Computed values

crystal, space group, functional, result
triclinic Cu₂MoWO₇, P1̄, DFT-r2SCAN, conventional cell volume 267.4 Å³; number of formula units Z 2; volume per atom 12.16 Å³
hexagonal Ti₁₀Al₃Ge₃, P6̄2m, DFT-r2SCAN, cell volume V (Z = 1) 263.4 Å³
orthorhombic ZrMoB₂, Amm2, DFT-r2SCAN, cell volume V 93.76 Å³; number of atoms in the cell 8
CaMg2, P63/mmc, MEAM (force field), unit cell volume 326.4 Å³; number of formula units Z 4
1T-tungsten disulfide, P3̄m1, DFT (LDA), volume of the conventional unit cell 50.13 Å³; number of formula units Z 1
trigonal Al₃PAs₂, P3m1, DFT-PBE, unit cell volume 136.0 Å³; number of atoms in the cell 6
TiIr2, Cmmm, optB88-vdW, volume of the unit cell (12 atoms) 177.9 Å³; volume per atom 14.83 Å³
orthorhombic MgAu₂S₂, C222, r2SCAN+rVV10, conventional cell volume 224.7 Å³; number of formula units Z 2; volume per atom 22.47 Å³
orthorhombic TiIrRuCu, Pmmm, SOGGA11, volume of the conventional unit cell 56.33 Å³; number of formula units Z 1; volume per atom 14.08 Å³
trigonal Au₃SbBi₂, P3m1, DFT-PBEsol, volume of the unit cell 161.9 Å³; number of atoms in the cell 6; volume per atom 26.98 Å³
GaBP2, P-4m2, DFT-PBEsol, volume of the conventional unit cell 61.87 Å³; number of atoms in the cell 4; volume per atom 15.47 Å³
hexagonal Ca₃Pd₂Ag₃, P6̄2m, DFT-r2SCAN, cell volume V 178.3 Å³; number of formula units Z 1
rhombohedral SrSnS₃, R3m, DFT-PBEsol, volume of the conventional unit cell (hexagonal axes) 350.6 Å³; number of atoms in the cell 15
tetragonal BaSrZr₂O₆, P4/mmm, PET-OMat-S+D3(BJ) (machine-learned potential), conventional cell volume 146.1 Å³; number of formula units Z 1
orthorhombic Cu₂WS₂Se₂, Fmm2, PBE+D3(BJ), unit-cell volume 606.1 Å³; number of atoms in the cell 28
trigonal SnGeSi₄, P3m1, DFT (LDA), unit cell volume (Z = 1) 133.3 Å³
orthorhombic Li₃Ti₃Ta₅Ir₈Si₈, Amm2, DFT-r2SCAN, cell volume 836.5 Å³; number of atoms in the cell 54
hexagonal SrCo₂Al₉, P6/mmm, TM, cell volume 204.7 Å³; number of formula units Z 1
tetragonal Pd₂PtAl₃, P4/mmm, DFT-HSE06, unit cell volume (6 atoms) 85.68 Å³; volume per atom 14.28 Å³
rhombohedral InBAsSb, R3m, PET-MAD-S 1.6 (machine-learned potential), "unit-cell volume (hexagonal axes, Z = 3) 275.9 Å³; volume per atom 23.00 Å³"
trigonal SrNa₂S₂, P3̄m1, DFT-r2SCAN, cell volume (Z = 1) 123.1 Å³
alpha-titanium silicon carbide, -, DFT-r2SCAN, conventional cell volume (12 atoms) 144.1 Å³; volume per atom 12.01 Å³
beta-Ga2Se3, Cc, DFT-PBEsol, cell volume V 489.2 Å³; number of atoms in the cell 20
monoclinic C₇H₁₁N₃O₅, P2₁, r2SCAN+rVV10, unit cell volume 431.1 Å³; number of atoms in the cell 52